First-principles data

formula, space group, functional, interband contribution to ε_2 at 0.5 eV, interband contribution to ε_2 at 0.75 eV, interband contribution to ε_2 at 1 eV, interband contribution to ε_2 at 1.25 eV, interband contribution to ε_2 at 1.5 eV, interband contribution to ε_2 at 2 eV
PtGaAl4, I41/amd, r2SCAN meta-GGA, 47, 16, 8.7, 6.0, 6.9, 14
Ba2AuS3, Immm, r²SCAN+rVV10, 0.00, 0.00, 0.00, 0.00, 0.05, 0.85
WAlGe, P3212, r2SCAN meta-GGA, 25, 9.0, 13, 12, 13, 16
ThOsSi3, I4mm, r2SCAN meta-GGA, 19, 21, 23, 19, 20, 27